Simulation summary

compound, symmetry, method, result
HfRuCo4, F-43m, PBEsol+DMFT, linear specific heat coefficient γ 77.22 mJ/(mol K²)
LuCo₂Ge₂, No. 139, PBEsol+DMFT, linear specific heat coefficient γ 9.040 mJ/(mol K²)
CeAg3Cl8, R-3m, r2SCAN+rVV10, E_above_hull 43 meV/atom; cohesive energy (E_coh) 3.33 eV per atom; DOS at EF 0.61 per eV per atom; band value of the electronic specific heat coefficient 17.4 mJ/(mol K²); ρ_calc 4.10 g/cm^3
Pd₈InGa₂, No. 71, PBEsol+DMFT, linear specific heat coefficient γ 7.59 mJ/(mol K²)
C14 TiZn₂, No. 194, r2SCAN, E_above_hull 0.0 meV/atom; cohesive energy (E_coh) 2.83 eV per atom; DOS at EF 0.47 per eV per atom; band value of the electronic specific heat coefficient 3.36 mJ/(mol K²); ρ_calc 6.70 g/cm^3
Ce₃Ta₂N₆, No. 139, r2SCAN, E_above_hull 0.0 meV/atom; cohesive energy (E_coh) 6.77 eV per atom; DOS at EF 0.49 per eV per atom; band value of the electronic specific heat coefficient 12.9 mJ/(mol K²); ρ_calc 8.93 g/cm^3; formation energy with SOC -1.622 eV per atom
Ta₂NbGaN, No. 36, PBEsol+DMFT, linear specific heat coefficient γ 6.095 mJ/(mol K²)
AgCuIn₂Te₄, No. 121, r2SCAN+rVV10, vibrational contribution to the entropy at 50 K 73.6 J/(mol K); vibrational contribution to the entropy at 100 K 164.0 J/(mol K); vibrational contribution to the entropy at 200 K 285.6 J/(mol K); vibrational contribution to the entropy at 298 K 361.6 J/(mol K); vibrational contribution to the entropy at 600 K 499.2 J/(mol K); vibrational contribution to the entropy at 1000 K 600.8 J/(mol K)